Simulation summary

## HfSnSe4 (Pc)
PBE results
unit-cell volume: 295.7 Å³
number of atoms in the cell: 12

## Cs4K3NaF8 (R-3m)
r2SCAN results
unit-cell volume (hexagonal axes): 1050 Å³
number of atoms in the cell: 48
volume per atom: 21.87 Å³

## CaPdRuGe2 (I-4m2)
MACE-MPA-0 (machine-learned potential) results
unit-cell volume (10 atoms): 186.9 Å³

## NaLiBa2Bi2 (P-62m)
PBE+D3(BJ) results
unit-cell volume: 617.0 Å³
number of atoms in the cell: 18

## rubidium iron molybdate (P-3m1)
r2SCAN+U results
unit-cell volume (Z = 1): 210.8 Å³

## Pd2Ag5 (C2/c)
EAM (force field) results
unit-cell volume (28 atoms): 458.5 Å³

## Ag6SbAsO8 (P23)
LDA results
unit-cell volume (Z = 1): 222.7 Å³
volume per atom: 13.92 Å³

## Ba3Bi2Se6 (C2/m)
r2SCAN+rVV10 results
unit-cell volume: 1445 Å³
number of atoms in the cell: 44
volume per atom: 32.83 Å³

## KAu2F7 (C2/c)
r2SCAN results
unit-cell volume: 675.6 Å³
number of atoms in the cell: 40

## SnCd3Se4 (I-42m)
PET-MAD-S 1.6 (machine-learned potential) results
unit-cell volume: 497.2 Å³
number of atoms in the cell: 16

## TaMn4Ru (F-43m)
rVV10 results
unit-cell volume: 302.9 Å³
number of atoms in the cell: 24

## LaAu5 (F-43m)
r2SCAN+SOC results
unit-cell volume (Z = 4): 485.1 Å³
volume per atom: 20.21 Å³

## monoclinic germanium monophosphide
vdW-DF3-opt2 results
unit-cell volume: 495.8 Å³
number of atoms in the cell: 24

## MoReS4 (P-6m2)
rev-vdW-DF2 results
unit-cell volume: 107.4 Å³
number of formula units Z: 1
volume per atom: 17.89 Å³

## HfZr2TiSi4 (Pmm2)
r2SCAN results
unit-cell volume: 138.0 Å³
number of formula units Z: 1
volume per atom: 17.24 Å³

## TlCd5O(OH)6F5 (P1)
r2SCAN+rVV10 results
unit-cell volume (Z = 1): 270.5 Å³

## Fe5Pb2Ge (I4/mmm)
PBEsol results
unit-cell volume (16 atoms): 229.0 Å³

## Nb3MoSe8 (Pmm2)
rev-vdW-DF2 results
unit-cell volume (12 atoms): 258.8 Å³

## Zn(C2NF3)2(AsF6)2 (P21/c)
r2SCAN+rVV10 results
unit-cell volume: 706.3 Å³
number of atoms in the cell: 54
volume per atom: 13.08 Å³

## LaGe2TaO8 (I-4m2)
r2SCAN+D3(BJ)-ATM results
unit-cell volume: 302.4 Å³
number of formula units Z: 2

## CdBeS2 (I-42d)
r2SCAN+rVV10 results
unit-cell volume: 301.4 Å³
number of atoms in the cell: 16

## akimotoite (magnesium metasilicate) (R-3)
PBEsol results
unit-cell volume (hexagonal axes): 265.1 Å³
number of formula units Z: 6

## In2SbSe (P4/mmm)
r2SCAN results
unit-cell volume: 106.0 Å³
number of atoms in the cell: 4

## NiMn2O6 (P-31m)
PBE results
unit-cell volume (Z = 1): 116.0 Å³
volume per atom: 12.89 Å³